Computed values

With PET-OMAD-S (machine-learned potential), we obtain for a neutral Sb-on-Al antisite defect (site 2 of 3) in Al₅GaSb₆ in R3 (relative to the pure elements, supercell of 48 atoms) a ΔE_f of 1.05 eV.

With r2SCAN+U shifted to the HSE06 gap, we obtain for KFeS₂O₉ in P2₁/m a long-wavelength index of refraction of 1.67, a high-frequency dielectric constant of 2.80, a 589 nm refractive index of 1.74, a double refraction at long wavelengths of 0.151, a Δn at 589 nm of 0.257 and an Abbe value of 6.3.

Calculations on Ca substituting for Ga in Ga2S2Te in I41md (25% Ca) with mTASK yield a M_tot per cell of 1 μ_B and a largest on-site spin moment of 0.326 μ_B.

With r2SCAN+rVV10, we obtain for ZrLi₂Br₆ in P-31m a conduction-band effective mass parallel to the ab plane of 2.8 m0 and an electron effective mass along [001] of 10 m0.

With r2SCAN+U, we obtain for CoMn₂P₃O₁₂ in P-1 an electron DOS effective mass of 2.0 m0, an effective density of states in the conduction band at room temperature of 7.3e+19 cm^-3, an energy separation to the next conduction band of the same spin of 0.21 eV, an E_CBM(opposite spin) − E_CBM of 0.02 eV, a hole mass of 2.4 m0 and an effective hole mass for density of states calculations of 2.2 m0.

Calculations on Sn₂Pt₂Mg in C2/m with DFT (r2SCAN) yield a Fermi-level density of states of 0.25 per eV per atom.

Calculations on the P self-interstitial in SnZn₂GeP₄ in I-4 with the study of a defect in DD-RSH-CAM (with r2SCAN's lattice and size correction) yield an E_C − E_D (DD-RSH-CAM) of 0.83 eV, a defect acceptor ionization energy E_A − E_V from DD-RSH-CAM of 1.21 eV and a DD-RSH-CAM depth of the defect's deepest level from the nearer band edge of 0.83 eV.

Calculations on InAlCu₄Sc₆ in I4/mmm with HISS yield a calculated band gap E_g of 0.00 eV.

Calculations on SnAg₂GeBr₆ in R3 (uniaxially strained by -1.5% along [0001]) with TASK yield a calculated lowest direct bandgap of 3.886 eV.

With PET-OMAD-S (machine-learned potential), we obtain for Zn₃MgSe₄ in Cm (Cm atomic arrangement with 42% mixed pairs) a volume of 23.3 A^3/atom.

With DFT (r2SCAN), we obtain for TmPt2Si in Pnma a Drude plasma frequency in the a direction of 2.4 eV, a ħω_p,b of 3.3 eV and an ω_p (E ∥ c) of 3.3 eV.

With r2SCAN+rVV10, we obtain for SiS2-type beryllium chloride (300 K) a cubic anharmonicity of the forces at classical thermal amplitudes as a percentage of the harmonic term of 19, a percent 4-phonon contribution to τ⁻¹ of heat-carrying phonons of 29 and a wave-like tunneling share of κ_L in percent of 5.

Calculations on Al₅Zn₄Ag₂ in Pbam with DFT (r2SCAN) yield an ε_1 at 633 nm of -37 and an ε_2 at 633 nm of 23.

Calculations on InZnLa₂ in P4/mmm with DFT (r2SCAN) yield an unscreened Drude plasma energy of 3.39 eV, a lowest of the three principal unscreened plasma energies of 3.29 eV, a first (lowest) plasmon energy of 11.59 eV, a −ε_1/ε_2 at 633 nm of 0.03, a solar absorptivity of the opaque material of 40 % and a fraction of daylight transmitted by a 10-nm-thick film of 19 %.

Calculations on SrCa2LaTe4 in P2/m with r2SCAN+rVV10 yield a reflectance (λ = 450 nm) of 23 %, a reflectance (λ = 550 nm) of 17 %, a reflectance (λ = 633 nm) of 14 % and a reflectance (λ = 650 nm) of 13 %.

With DFT (r2SCAN), we obtain for Au₃P₁₁ in Cm a volume of 19.8 A^3/atom.